{"compound": "nickel vanadium oxide NiVO₄", "space_group": "No. 13", "method": "PBEsol+DMFT", "γ [mJ/(mol K²)]": 30.672}
{"compound": "SrAg2Ge2", "space_group": "I4/mmm", "method": "r²SCAN", "energy above the convex hull [meV atom⁻¹]": 0.0, "E_coh [eV/atom]": 3.42, "electronic DOS g(EF) [per eV per atom]": 0.29, "bare linear specific-heat coefficient γb [mJ/(mol K²)]": 3.40, "mass density [g cm⁻³]": 6.93}
{"compound": "BaY2CrN4", "space_group": "Cmcm", "method": "r²SCAN", "energy above the convex hull [meV atom⁻¹]": 94, "E_coh [eV/atom]": 5.50, "electronic DOS g(EF) [per eV per atom]": 0.19, "bare linear specific-heat coefficient γb [mJ/(mol K²)]": 3.68, "mass density [g cm⁻³]": 5.71}
{"compound": "YCoSi2", "space_group": "Cmcm", "system": "on the lattice of LaCoSi2", "method": "PBEsol+DMFT", "γ [mJ/(mol K²)]": 14.408}